First-principles data

ZrFeGa5 in P4/mmm by DFT-r2SCAN => E_hull 5 meV/atom, energy of cohesion 3.85 eV per atom, D(E_F) 0.36 per eV per atom, bare Sommerfeld coefficient 5.88 mJ/(mol K²), crystallographic density D_x 7.28 g/cm^3
Sr2Pd6CuSi in C2/m by DFT-r2SCAN => E_hull 102 meV/atom, energy of cohesion 4.21 eV per atom, D(E_F) 0.33 per eV per atom, bare Sommerfeld coefficient 7.7 mJ/(mol K²), crystallographic density D_x 7.54 g/cm^3
Ni3In4 in C2/m by DFT-r2SCAN => E_hull 89 meV/atom, energy of cohesion 3.50 eV per atom, D(E_F) 0.48 per eV per atom, bare Sommerfeld coefficient 7.98 mJ/(mol K²), crystallographic density D_x 8.43 g/cm^3
ScRhAu2 in I4/mmm by DFT-r2SCAN => E_hull 50 meV/atom, energy of cohesion 4.75 eV per atom, D(E_F) 0.29 per eV per atom, bare Sommerfeld coefficient 2.72 mJ/(mol K²), crystallographic density D_x 13.52 g/cm^3, formation energy E_f calculated with spin–orbit coupling (SOC) -0.699 eV per atom
Rh7Sn3B2 in Cmmm by DFT-r2SCAN => E_hull 81 meV/atom, energy of cohesion 5.41 eV per atom, D(E_F) 0.33 per eV per atom, bare Sommerfeld coefficient 9.4 mJ/(mol K²), crystallographic density D_x 10.54 g/cm^3, formation energy E_f calculated with spin–orbit coupling (SOC) -0.382 eV per atom
Nb5W2 in I4/mmm by DFT-r2SCAN => E_hull 19 meV/atom, energy of cohesion 6.89 eV per atom, D(E_F) 0.97 per eV per atom, bare Sommerfeld coefficient 16.10 mJ/(mol K²), crystallographic density D_x 11.42 g/cm^3, formation energy E_f calculated with spin–orbit coupling (SOC) -0.008 eV per atom
Ta3WRu2 in Imma by DFT-r2SCAN => E_hull 9 meV/atom, energy of cohesion 7.76 eV per atom, D(E_F) 0.55 per eV per atom, bare Sommerfeld coefficient 7.80 mJ/(mol K²), crystallographic density D_x 16.03 g/cm^3, formation energy E_f calculated with spin–orbit coupling (SOC) -0.356 eV per atom
Co3Ni2Ga3 in Pm by DFT-r2SCAN => E_hull 52 meV/atom, energy of cohesion 4.21 eV per atom, D(E_F) 0.46 per eV per atom, bare Sommerfeld coefficient 8.72 mJ/(mol K²), crystallographic density D_x 8.88 g/cm^3
TiCo4Au in F-43m by DFT-r2SCAN => E_hull 55 meV/atom, energy of cohesion 4.64 eV per atom, D(E_F) 1.02 per eV per atom, bare Sommerfeld coefficient 14.46 mJ/(mol K²), crystallographic density D_x 10.47 g/cm^3, formation energy E_f calculated with spin–orbit coupling (SOC) -0.146 eV per atom
HfTiFeCo in F-43m by DFT-r2SCAN => E_hull 48 meV/atom, energy of cohesion 5.38 eV per atom, D(E_F) 0.38 per eV per atom, bare Sommerfeld coefficient 3.60 mJ/(mol K²), crystallographic density D_x 9.75 g/cm^3, formation energy E_f calculated with spin–orbit coupling (SOC) -0.280 eV per atom
Sr2Ir3 in Cmce by DFT-r2SCAN => E_hull 41 meV/atom, energy of cohesion 5.32 eV per atom, D(E_F) 0.55 per eV per atom, bare Sommerfeld coefficient 6.45 mJ/(mol K²), crystallographic density D_x 10.97 g/cm^3, formation energy E_f calculated with spin–orbit coupling (SOC) -0.332 eV per atom
Hf2Cu2Zn in P4/mbm by DFT-r2SCAN => E_hull 43 meV/atom, energy of cohesion 4.58 eV per atom, D(E_F) 0.58 per eV per atom, bare Sommerfeld coefficient 6.80 mJ/(mol K²), crystallographic density D_x 11.14 g/cm^3, formation energy E_f calculated with spin–orbit coupling (SOC) -0.182 eV per atom
CrMn5Co2 in I4/mmm by DFT-r2SCAN => E_hull 39 meV/atom, energy of cohesion 3.77 eV per atom, D(E_F) 0.38 per eV per atom, bare Sommerfeld coefficient 7.12 mJ/(mol K²), crystallographic density D_x 7.21 g/cm^3
Mn2TaO5 in Cmcm by r²SCAN+U => E_hull 88 meV/atom, D(E_F) 0.31 per eV per atom, bare Sommerfeld coefficient 5.84 mJ/(mol K²), crystallographic density D_x 6.04 g/cm^3, formation energy E_f calculated with spin–orbit coupling (SOC) -2.500 eV per atom
Au4In3Sb3 in P3m1 by DFT-r2SCAN => E_hull 66 meV/atom, energy of cohesion 2.98 eV per atom, D(E_F) 0.33 per eV per atom, bare Sommerfeld coefficient 7.7 mJ/(mol K²), crystallographic density D_x 10.27 g/cm^3, formation energy E_f calculated with spin–orbit coupling (SOC) -0.133 eV per atom
ScFe2Al4 in I4/mmm by DFT-r2SCAN => E_hull 88 meV/atom, energy of cohesion 4.27 eV per atom, D(E_F) 0.53 per eV per atom, bare Sommerfeld coefficient 8.82 mJ/(mol K²), crystallographic density D_x 4.22 g/cm^3
Y3MgRu2 in P4/mmm by DFT-r2SCAN => E_hull 0.0 meV/atom, energy of cohesion 4.75 eV per atom, D(E_F) 0.59 per eV per atom, bare Sommerfeld coefficient 8.40 mJ/(mol K²), crystallographic density D_x 6.04 g/cm^3
YMgZr2Ir4 in R-3m by DFT-r2SCAN => E_hull 79 meV/atom, energy of cohesion 6.52 eV per atom, D(E_F) 0.39 per eV per atom, bare Sommerfeld coefficient 7.36 mJ/(mol K²), crystallographic density D_x 12.5 g/cm^3, formation energy E_f calculated with spin–orbit coupling (SOC) -0.788 eV per atom
Fe2CoIr9 in P4/mmm by DFT-r2SCAN => E_hull 43 meV/atom, energy of cohesion 6.56 eV per atom, D(E_F) 0.80 per eV per atom, bare Sommerfeld coefficient 22.6 mJ/(mol K²), crystallographic density D_x 19.19 g/cm^3, formation energy E_f calculated with spin–orbit coupling (SOC) -0.050 eV per atom
Ba2AgAu4Sb3 in P-4m2 by r²SCAN+rVV10 => E_hull 34 meV/atom, energy of cohesion 3.76 eV per atom, D(E_F) 0.27 per eV per atom, bare Sommerfeld coefficient 6.4 mJ/(mol K²), crystallographic density D_x 9.98 g/cm^3, formation energy E_f calculated with spin–orbit coupling (SOC) -0.634 eV per atom
TiRhIrCu in Pmmm by DFT-r2SCAN => E_hull 49 meV/atom, energy of cohesion 5.86 eV per atom, D(E_F) 0.81 per eV per atom, bare Sommerfeld coefficient 7.60 mJ/(mol K²), crystallographic density D_x 12.44 g/cm^3, formation energy E_f calculated with spin–orbit coupling (SOC) -0.570 eV per atom
LaYS2 in R-3m by DFT-r2SCAN => E_hull 0.0 meV/atom, energy of cohesion 5.84 eV per atom, D(E_F) 0.48 per eV per atom, bare Sommerfeld coefficient 4.52 mJ/(mol K²), crystallographic density D_x 5.22 g/cm^3
La2Pd4AuZn3 in P-4m2 by DFT-r2SCAN => E_hull 80 meV/atom, energy of cohesion 3.88 eV per atom, D(E_F) 0.46 per eV per atom, bare Sommerfeld coefficient 10.8 mJ/(mol K²), crystallographic density D_x 9.29 g/cm^3, formation energy E_f calculated with spin–orbit coupling (SOC) -0.671 eV per atom
YMgPt4Si2 in Amm2 by DFT-r2SCAN => E_hull 74 meV/atom, energy of cohesion 5.73 eV per atom, D(E_F) 0.30 per eV per atom, bare Sommerfeld coefficient 5.68 mJ/(mol K²), crystallographic density D_x 11.92 g/cm^3, formation energy E_f calculated with spin–orbit coupling (SOC) -0.963 eV per atom
ThCr2Si2-type PrNi2As2 in I4/mmm by DFT-r2SCAN => E_hull 22 meV/atom, D(E_F) 0.39 per eV per atom, bare Sommerfeld coefficient 4.65 mJ/(mol K²), crystallographic density D_x 8.03 g/cm^3
La4Pd2Au5 in P2/m by DFT-r2SCAN => E_hull 32 meV/atom, energy of cohesion 4.60 eV per atom, D(E_F) 0.63 per eV per atom, bare Sommerfeld coefficient 16.4 mJ/(mol K²), crystallographic density D_x 10.74 g/cm^3, formation energy E_f calculated with spin–orbit coupling (SOC) -0.870 eV per atom
Zr4NiZn in I422 by DFT-r2SCAN => E_hull 41 meV/atom, energy of cohesion 5.03 eV per atom, D(E_F) 1.14 per eV per atom, bare Sommerfeld coefficient 16.14 mJ/(mol K²), crystallographic density D_x 7.08 g/cm^3
Y10Sn3As3 in P-62m by DFT-r2SCAN => E_hull 86 meV/atom, energy of cohesion 4.75 eV per atom, D(E_F) 0.57 per eV per atom, bare Sommerfeld coefficient 21.3 mJ/(mol K²), crystallographic density D_x 5.79 g/cm^3, formation energy E_f calculated with spin–orbit coupling (SOC) -1.029 eV per atom
Ti4Ta2C3Sb3 in C2/c by DFT-r2SCAN => E_hull 62 meV/atom, energy of cohesion 6.09 eV per atom, D(E_F) 0.50 per eV per atom, bare Sommerfeld coefficient 14.2 mJ/(mol K²), crystallographic density D_x 8.68 g/cm^3, formation energy E_f calculated with spin–orbit coupling (SOC) -0.664 eV per atom
Ba4Mg3Ag in P4/mmm by DFT-r2SCAN => E_hull 35 meV/atom, energy of cohesion 2.11 eV per atom, D(E_F) 0.96 per eV per atom, bare Sommerfeld coefficient 18.16 mJ/(mol K²), crystallographic density D_x 3.80 g/cm^3
Zr5O2 in C2/c by DFT-r2SCAN => E_hull 6 meV/atom, energy of cohesion 6.59 eV per atom, D(E_F) 0.34 per eV per atom, bare Sommerfeld coefficient 5.60 mJ/(mol K²), crystallographic density D_x 6.77 g/cm^3
Ti3Nb in Amm2 by DFT-r2SCAN => E_hull 67 meV/atom, energy of cohesion 5.05 eV per atom, D(E_F) 1.15 per eV per atom, bare Sommerfeld coefficient 10.84 mJ/(mol K²), crystallographic density D_x 5.60 g/cm^3 [measured: Ti0.75Nb0.25 (alloy): Sommerfeld coefficient = 8.4 mJ/(mol K²) (low-temperature specific heat)]